{"formula": "ScNiZn", "sg": "Cmcm", "xc": "DFT-r2SCAN", "enthalpy of formation [eV per atom]": -0.48}